r²SCAN+U gives monoclinic Bi2NiMnO6 (space group C2/c) (remark: without scattering by spins) a BTE-calculated LTC along the a axis at 300 K using r2SCAN+U of 2.63 W m⁻¹ K⁻¹, a b-axis κL at 300 K from the phonon BTE with r2SCAN+U of 2.47 W m⁻¹ K⁻¹, a c-axis lattice thermal conductivity at 300 K from the Boltzmann transport equation with r2SCAN+U of 2.50 W m⁻¹ K⁻¹, a largest eigenvalue of κ_lat (r2SCAN+U, phonon BTE, T = 300 K) of 2.64 W m⁻¹ K⁻¹ and a r2SCAN+U BTE mean phonon thermal conductivity at 300 K neglecting phonon-isotope scattering of 2.52 W m⁻¹ K⁻¹.